Calculated properties

CoSi (100) [P213] contact on MgF2 (100) [P42/mnm] by r2SCAN+rVV10 with HSE06 band edges (remark: this method failed a lab check: a barrier's change between two metals on one substrate) → n-SBH 2.61 eV, p-SBH 7.02 eV
HfO2 on InSb by r2SCAN with hybrid band edges (remark: a learned potential made the glass; this method failed its lab check) → conduction band offset (HfO2 relative to InSb) 3.349 eV, valence band offset (hole barrier) 2.868 eV
TiN (001) on rock salt-type SrO (110) by r2SCAN+rVV10 with HSE06 band edges → n-SBH 0.557 eV
Pt/GaN (0001) stack by r2SCAN with HSE06 band edges (remark: this method failed its lab check) → n-SBH 1.76 eV, p-SBH 1.39 eV [experiment: Pt on GaN: Schottky barrier for electrons 0.8 eV (film, unintentionally doped n-type, approximate, excess current neglected, current-voltage), Schottky barrier for holes 0.49 eV (p-GaN, conventionally cleaned, Au-capped Pt, effective barrier, ideality factor about 2, forward I-V)]
Pm-3m SmRh(110) on P4/nmm SrHCl(001) by r2SCAN+rVV10 with HSE06 band edges (remark: this method failed a lab check: a barrier's change between two metals on one substrate; 4f levels left out) → n-SBH 1.01 eV, p-SBH 4.03 eV
Ni (001) on Al2O3 (01−12) (corundum type) by r2SCAN+rVV10 with HSE06 band edges → n-SBH 4.18 eV [experiment: Ni on Al2O3: Schottky barrier for electrons 3.5 eV (approximate, MOCVD film on GaN, reverse bias -1 V, thermal I-V activation energy)]
Cr (100) [Im-3m] contact on MnO2 (100) [P42/mnm] by r2SCAN+rVV10 with HSE06 band edges (remark: this method failed a lab check: a barrier's change between two metals on one substrate) → n-SBH 0.02 eV, p-SBH 1.76 eV
Pd (110) [Fm-3m] contact on AlAs (110) [F-43m] by r2SCAN+rVV10 with HSE06 band edges (remark: this method failed a lab check: a barrier's change between two metals on one substrate) → n-SBH 1.23 eV, p-SBH 0.75 eV [experiment: Pd on AlAs: Schottky barrier for electrons 1 eV (300 K, n-type, highest reported value)]
Au3In on AlGaN2(10-10) by r2SCAN with HSE06 band edges (remark: this method failed its lab check) → n-SBH 1.93 eV, p-SBH 2.25 eV
Ho (0001) [P63/mmc] contact on CdZnTe2 (112) [P-4m2] [zincblende (110)] by r2SCAN+rVV10 with HSE06 band edges (remark: this method failed a lab check: a barrier's change between two metals on one substrate; 4f levels left out) → n-SBH 0.387 eV, p-SBH 1.14 eV
TiC (100) [Fm-3m] contact on Si (100) [Fd-3m] by r2SCAN+rVV10 with HSE06 band edges (remark: this method failed a lab check: a barrier's change between two metals on one substrate) → n-SBH 0.43 eV, p-SBH 0.69 eV
TiSe/Si (111) stack by r2SCAN with HSE06 band edges (remark: this method failed its lab check) → n-SBH 0.58 eV, p-SBH 0.54 eV